Simulation summary

formula  space group  functional  net moment per formula unit [μB]
nickelous sulfate  Cmcm, orthorhombic  r²SCAN+U  0.00